{"compound": "Rh₇Sn₃(112̄) slab", "space_group": "C2/m, #12", "method": "DFT-r2SCAN", "remark": "on (11−2), next to Rh", "DFT-r2SCAN reaction barrier for H₂O dissociation from the adsorbed molecular precursor [eV]": 0.95, "activation barrier E_a for dissociative adsorption of H₂O(g) calculated with the r2SCAN functional [eV]": 0.48, "E_TS(H₂O dissociation, r²SCAN) [eV]": 0.484}